DFT results

orthorhombic RhBaP (space group Cmce) was studied in r2SCAN meta-GGA, where its formation energy per atom equals -1.13 eV atom⁻¹.
Within HSE06 hybrid DFT, tetragonal ordered Mo2Si0.25Ge0.75 (space group P422) is found to have a formation energy per atom of -0.02 eV atom⁻¹.
Within r²SCAN+U+rVV10, triclinic Fe2PbKCl8 (space group P1) is found to have a formation energy per atom of -1.33 eV atom⁻¹.
Within PET-OMAD-S (machine-learned potential), orthorhombic Ga6PAs4Sb (space group Pmm2) is found to have a formation energy per atom of -0.28 eV atom⁻¹.
tetragonal SnPb2SiP4 (space group I-4) was studied in DFT (PBEsol), where its formation energy per atom equals 0.07 eV atom⁻¹.
tetragonal ZnAgAu2 (space group P4/mmm) was studied in HSE06 hybrid DFT, where its formation energy per atom equals -0.17 eV atom⁻¹.
monoclinic Al2LaBa2As4 (space group C2/m) was studied in r²SCAN+rVV10, where its formation energy per atom equals -1.17 eV atom⁻¹.
Within HSE06 hybrid DFT, tetragonal Pb3BeS4 (space group I-42m) is found to have a formation energy per atom of -0.46 eV atom⁻¹.
hexagonal Ga2CuPtTi2 (space group P-6m2) was studied in r2SCAN meta-GGA, where its formation energy per atom equals -0.62 eV atom⁻¹.
rhombohedral Cu2PdCoSc4 (space group R-3m) was studied in r2SCAN meta-GGA, where its formation energy per atom equals -0.43 eV atom⁻¹.
monoclinic Al2MnI4Br4 (space group C2/m) was studied in r²SCAN+U+rVV10, where its formation energy per atom equals -1.01 eV atom⁻¹.
tetragonal CuRhMg5 (space group P4/mmm) was studied in TM, where its formation energy per atom equals -0.05 eV atom⁻¹.
tetragonal InBa3Se4Cl (space group I4/mcm) was studied in HSE06 hybrid DFT, where its formation energy per atom equals -1.93 eV atom⁻¹.
Within r2SCAN meta-GGA, tetragonal ZnRh2Te (space group I4/mmm) is found to have a formation energy per atom of -0.34 eV atom⁻¹.
MgZr2N3 (space group Immm) was studied in r2SCAN meta-GGA, where its formation energy per atom equals -1.73 eV atom⁻¹.
orthorhombic MgBa2TeS2 (space group Pnma) was studied in r²SCAN+rVV10, where its formation energy per atom equals -2.03 eV atom⁻¹.